r2SCAN run on SrRhBN in P4/nmm finished: unit cell volume = 113.8 Å³, number of atoms in the cell = 8
PET-OMat-S (machine-learned potential) run on Al3Ir in P-3m1, no. 164 finished: unit-cell volume = 62.31 Å³, number of formula units Z = 1
r²SCAN+rVV10 run on MnNi2S2 in P-3m1, no. 164 finished: unit cell volume (Z = 1) = 68.75 Å³
r2SCAN run on Sr3NaSbO6 in C2/c, no. 15 finished: volume of the unit cell (Z = 4) = 666.6 Å³
MACE-MPA-0+D3(BJ) (machine-learned potential) run on NaLa2TaS3O3 in Pc finished: conventional cell volume = 378.2 Å³, number of formula units Z = 2, volume per atom = 18.91 Å³
r²SCAN+rVV10 run on PZT 50/50 (Pb2ZrTiO6) in R3, no. 146 finished: unit cell volume (hexagonal axes) = 398.7 Å³, number of atoms in the cell = 30, volume per atom = 13.29 Å³
HSEsol run on ZnK2Sb2Te5 in P21/m, no. 11 finished: unit cell volume (Z = 2) = 674.6 Å³
PBEsol run on HfAg3NaTe4 in P-43m, no. 215 finished: unit cell volume (9 atoms) = 281.2 Å³
r²SCAN+U+rVV10 run on delafossite AgCrO2 in R-3m finished: volume of the conventional unit cell (hexagonal axes, 12 atoms) = 141.8 Å³
MEAM (force field) run on V5Ni in Cmmm finished: unit cell volume (12 atoms) = 158.2 Å³
r2SCAN run on Ge9C in R3m, no. 160 finished: volume of the conventional unit cell (hexagonal axes) = 621.2 Å³, number of atoms in the cell = 30, volume per atom = 20.71 Å³
SevenNet-l3i5 (machine-learned potential) run on Nb3Hf3GeSi2 in P-62m finished: cell volume (9 atoms) = 163.3 Å³
PBEsol run on HfZrO4 in I41/a finished: cell volume = 264.5 Å³, number of atoms in the cell = 24, volume per atom = 11.02 Å³
HSE06 run on GaZnLa in P63/mmc, no. 194 finished: cell volume = 142.1 Å³, number of atoms in the cell = 6
r2SCAN run on CeNiC2 in Amm2 finished: volume of the unit cell (8 atoms) = 105.4 Å³
PBEsol run on InZn2Sb2 in P-3m1, no. 164 finished: unit cell volume (Z = 1) = 121.7 Å³, volume per atom = 24.33 Å³
r²SCAN+rVV10 run on LiAsTeO6 in R3, no. 146 finished: unit-cell volume (hexagonal axes, 27 atoms) = 307.0 Å³
HSE06 run on CuMo3 in Pm-3n, no. 223 finished: conventional cell volume = 115.7 Å³, number of formula units Z = 2, volume per atom = 14.46 Å³
PBEsol run on PdCo4Fe3 in Pm, no. 6 finished: volume of the conventional unit cell = 91.10 Å³, number of formula units Z = 1
PET-OMat-S (machine-learned potential) run on Co4MnGe6 in I-42m, no. 121 finished: volume of the conventional unit cell = 322.2 Å³, number of formula units Z = 2, volume per atom = 14.65 Å³
r2SCAN run on LiBeSb in P63mc finished: unit cell volume (6 atoms) = 101.8 Å³
MS0 run on Cu2MgSiTe3Se in Cm, no. 8 finished: unit cell volume = 413.9 Å³, number of formula units Z = 2
vdW-DF3-opt1 run on SnGe4C7 in P3m1, no. 156 finished: unit cell volume = 138.2 Å³, number of atoms in the cell = 12
r²SCAN+rVV10 run on GeSi3C4 in P-43m, no. 215 finished: cell volume = 85.36 Å³, number of formula units Z = 1